Computed values

| compound | symmetry | method | result |
|---|---|---|---|
| monoclinic LiNpSn2Br8 | No. 10 | r2SCAN+rVV10 | hole mass (at 15° from the normal to the bc plane) 3.4 m_e; hole mass (at 15° from c) 9.5 m_e |
| hexagonal Cs3NaOs2O9 | No. 194 | DFT-r2SCAN | hole mass (along c) 3.8 m_e |
| KMgAuTe2 | Cmme | r2SCAN+rVV10 | hole mass (along c) 0.86 m_e; hole mass (along b) 1.3 m_e; hole mass (along a) 1.8 m_e |
| monoclinic AlTa(PO4)2(SO4) | No. 9 | DFT-r2SCAN | hole mass (along c) 2.4 m_e; hole mass (along b) 3.2 m_e |